We ran DFT (r2SCAN) on ZrAs2O7 [P-1, triclinic] and found that its unit cell volume (Z = 2) is 325.2 Å³ and its volume per atom is 16.26 Å³.

We ran PET-OMat-S (machine-learned potential) on YRuAl2 [Cmcm] and found that its unit cell volume (16 atoms) is 303.1 Å³.